Simulation summary

According to r²SCAN, AlBP<sub>2</sub> (P3m1) has a cell volume per atom of 16 Å³ per atom.
At the r²SCAN level, a neutral Mn vacancy in Heusler Ru2MnGa (Fm-3m) (Mn-rich) shows a formation enthalpy of 3.5 eV.
At the MACE-MPA-0 (machine-learned potential) level, In<sub>6</sub>GaN<sub>2</sub>Sb<sub>5</sub> (R3m) shows a formation energy of 0.2 eV atom⁻¹.
At the r²SCAN level, CrFeAlB<sub>2</sub> (Amm2) shows a Cr 3d orbital occupancy per atom of 5.3, a DOS-weighted average of E − E<sub>F</sub> over occupied Cr 3d states of -2.53 eV, a Fe 3d orbital occupancy per atom of 6.9, a DOS-weighted average of E − E<sub>F</sub> over occupied Fe 3d states of -2.61 eV, an Al 3p orbital occupancy per atom of 2.1 and a DOS-weighted average of E − E<sub>F</sub> over occupied Al 3p states of -4.63 eV.